Computed values

1. ζ′-Ag2Ga: r2SCAN volume of the unit cell (9 atoms) 150.9 Å³
2. Ag3Bi [P-6m2]: PBEsol volume of the unit cell (Z = 1) 82.72 Å³
3. Tl2MnSnS4 [I-42m]: r²SCAN+rVV10 volume of the unit cell (16 atoms) 394.7 Å³
4. CdAlAsSe [Pca21]: HSE06+D3 volume of the unit cell 391.8 Å³, number of atoms in the cell 16